First-principles data

At the r2SCAN+rVV10 level, Rb2HfI4Br2 (space group I4/mmm) shows an electron density of states mass of 3.1 m_e, an effective density of conduction states at 300 K of 1.4e+20 per cm³, a distance to the next conduction band of 0.19 eV, a hole mass of 0.92 m_e, a hole density of states mass of 1.7 m_e and an effective density of valence states at 300 K of 5.4e+19 per cm³.
At the r2SCAN+rVV10 level, C17H38N4O3 (space group P1) shows a gap slope with pressure of 480 meV/GPa, a calculated gap slope with log volume of -3.59 eV, a calculated least direct gap slope with log volume of -2.29 eV and a hydrostatic bulk modulus of 7.5 GPa.
At the r²SCAN level, ScHfGe4 (space group Amm2) shows a calculated band gap with spin-orbit coupling of 0.00 eV.
According to r²SCAN, Li4Ag3CaF12 (space group Im-3) has a mean Bader basin volume (Li) of 2.7 Å³, a mean Bader basin volume (Ag) of 15.0 Å³, a mean Bader basin volume (Ca) of 11.7 Å³ and a mean Bader basin volume (F) of 12.2 Å³.
At the r²SCAN level, SrZr5N7 (space group Cmcm) shows a field gradient Vzz (Sr) of 4.88 ×10²¹ V/m², a field gradient's asymmetry (Sr) of 0.89, a quadrupole coupling size (Sr) of 36.0 MHz and a highest NQR line (Sr) of 5.60 MHz.
According to r²SCAN, LiLuNiSn (space group F-43m) has a hole mass (harmonic mean over directions) of 0.260 m_e.
At the MACE-MPA-0 (machine-learned potential) level, MgRh2Si (space group P4/mmm) shows a lowest optical phonon at the zone centre (negative if imaginary) of 100.1 cm⁻¹.
At the HSE06 level, InAl3P4 (space group I-42m) shows a calculated smallest direct gap of 2.405 eV.
At the r²SCAN level, AgTaO2(SeO3) (space group Pbcm) shows an electron mass (along c) of 0.42 m_e, an electron mass (along b) of 2.3 m_e and an electron mass (along a) of 7.8 m_e.
At the Boltzmann equation in r2SCAN level, lithium calcium silicate (space group I-42m) shows a share of the lattice thermal conductivity that is tunnelling between modes at 300 K by the Boltzmann equation in r2SCAN of 5.00 %, a ratio of the best direction's lattice thermal conductivity to the worst's at 300 K by the Boltzmann equation in r2SCAN of 1.51, a lattice thermal conductivity in its worst direction at 300 K by the Boltzmann equation in r2SCAN of 5.86 W/(m K), a mean width of the phonons, as a share of their frequency, at 300 K by the Boltzmann equation in r2SCAN of 1.70 % and a mean lattice thermal conductivity in r2SCAN at 300 K of 7.9 W/(m K).
At the HSE06 level, SrZnPdF6 (space group P312) shows a calculated least direct gap of 4.66 eV.
At the LAK level, NiAl2 (space group Fm-3m) (remark: doubtful: it includes the strain energy of another functional's geometry) shows a formation energy of -0.36 eV per atom.
According to r²SCAN, SrRhPb (space group C2/m) has a width of hyperbolic range of 0.00 eV and a mean interband ε2 from 800 to 2500 nm of 25.
At the r2SCAN+U level, Ba2FeO4 (space group P2_1/c) shows a rms displacement along one axis at 0 K (Ba) of 0.039 Å, a rms displacement along one axis at 0 K (Fe) of 0.040 Å and a rms displacement along one axis at 0 K (O) of 0.068 Å.
According to r²SCAN, Na6MnS4 (space group P6_3mc) has an electron mass (in the ab plane) of 0.37 m_e and an electron mass (along c) of 0.38 m_e.
At the r²SCAN level, the (0 0 1) M'-thulium tantalate surface (top layer half a plane of O, then half a plane of O and O) shows a surface energy of 1.38 J/m².
At the r²SCAN level, Pt2GaCrO8 (space group Cmmm) (T = 600 K) shows a frequency below which heat is carried (50%) of 96 cm-1 and a frequency below which heat is carried (90%) of 212 cm-1.
At the r2SCAN+rVV10 level, Ra2Ba2O(O2)3 (space group Pmma) shows a bulk modulus of 64 GPa.
According to r²SCAN, BaCo2Sn8 (space group Cccm) has an elastic constant (C11) of 78.0 GPa, an elastic constant (C12) of 34.8 GPa, an elastic constant (C13) of 42.7 GPa, an elastic constant (C22) of 119 GPa, an elastic constant (C23) of 27.2 GPa and an elastic constant (C33) of 117 GPa.
According to r²SCAN, BiIn2TaO8 (space group Cmmm) (remark: without LO-TO splitting) has a highest zone-center phonon frequency of 790 cm⁻¹.
At the PBEsol level, La3LuO6 (space group P3m1) (+3.6% uniaxial deformation along [0001]) shows an energy relative to the unstrained cell of 6.072 meV/atom and a uniaxial stress, positive in tension of 3.633 GPa.
At the HSE06 level, a silver substitutional on niobium (Ag_Nb) in a-Nb2O5 (remark: this method missed its lab check; a learned potential made the glass; only 3 of 6 sites gave a value) shows a standard deviation over sites of the vertical level above valence band (charge -2 to -1) of 0.15 eV and a standard deviation over sites of the vertical level above valence band (charge -2 to -3) of 0.23 eV.
According to r²SCAN, Sr2MgNiIn6 (space group P-3m1) has a resistivity times mean free path along worst axis of 19.3 ×10⁻¹⁶ Ω m².
According to r²SCAN, ScPd4Au3 (space group I4/mmm) has a wavelength (dip in reflectance) of 560 nm and a reflectance (dip in reflectance) of 58 %.